Calculated properties

double perovskite NaLaMgWO$_6$ [C2/m]
functional: HSE06
net moment: 0.00 μB/atom

Sm$_2$MnN$_3$ [Immm]
functional: PBE
volume: 13.7 Å³/atom